First-principles data

[r2SCAN] LaB6 in Pm-3m: unit cell volume = 71.59 Å³, number of formula units Z = 1, volume per atom = 10.23 Å³
[PBE] LiPSe2 in Cc: volume of the unit cell = 352.4 Å³, number of formula units Z = 4, volume per atom = 22.03 Å³
[MACE-MPA-0 (machine-learned potential)] TaNbV2O10 in Pm (remark: doubtful: it relaxed to a cell whose proportions differ from the given one's by over 8%): unit cell volume (14 atoms) = 244.0 Å³
[PET-OMAD-S (machine-learned potential)] Rb2K2Mg4Bi3Sb in I4mm: volume of the unit cell (Z = 2) = 805.6 Å³
[PET-OMAD-S+D3(BJ) (machine-learned potential)] Na2BaSiS4 in I-42m: volume of the unit cell (Z = 2) = 367.6 Å³, volume per atom = 22.97 Å³
[r2SCAN] BaHfF6 in Fm-3m: unit-cell volume = 779.2 Å³, number of atoms in the cell = 32
[BEEF-vdW] NiWSe4 in P2/c: volume of the conventional unit cell = 239.5 Å³, number of atoms in the cell = 12
[PBE] SrNbO3 in P4/mbm: volume of the conventional unit cell = 133.3 Å³, number of formula units Z = 2